1. a-LaZrOx (La:Zr = 90:10): r²SCAN+rVV10 (remark: a learned potential made the glass) mean Born charge (La) 4.05 e, mean Born charge (O) -2.67 e, mean Born charge (Zr) 4.97 e
2. a-Ge–As–S (22 at.% Ge, 41 at.% As and 37 at.% S): r²SCAN+rVV10 (remark: a learned potential made the glass) mean Born charge (As) 0.23 e, mean Born charge (Ge) 2.38 e, mean Born charge (S) -1.66 e
3. a-P–Se (8 at.% P and 92 at.% Se): r²SCAN+rVV10 (remark: a learned potential made the glass) mean Born charge (P) 1.45 e, mean Born charge (Se) -0.13 e
4. a-B0.44Ge0.36Si0.2Ox: r²SCAN+rVV10 (remark: a learned potential made the glass) mean Born charge (B) 2.23 e, mean Born charge (Ge) 3.14 e, mean Born charge (O) -1.56 e, mean Born charge (Si) 3.29 e
5. a-Ta0.52Y0.37Si0.11Ox: r²SCAN+rVV10 (remark: a learned potential made the glass) mean Born charge (O) -2.34 e, mean Born charge (Si) 3.69 e, mean Born charge (Ta) 5.66 e, mean Born charge (Y) 4.01 e
6. a-Ge–Te–Se (40 at.% Ge, 37 at.% Te and 23 at.% Se): r²SCAN+rVV10 (remark: a learned potential made the glass) mean Born charge (Ge) 2.18 e, mean Born charge (Se) -1.78 e, mean Born charge (Te) -1.26 e
7. a-Sn0.31Zn0.3Si0.24Ga0.15Ox: r²SCAN+rVV10 (remark: a learned potential made the glass) mean Born charge (Ga) 2.94 e, mean Born charge (O) -1.91 e, mean Born charge (Si) 3.29 e, mean Born charge (Sn) 3.93 e, mean Born charge (Zn) 2.15 e
8. a-ZrWOx (Zr:W = 83:17): r²SCAN+rVV10 (remark: a learned potential made the glass) mean Born charge (O) -2.50 e, mean Born charge (W) 6.11 e, mean Born charge (Zr) 5.28 e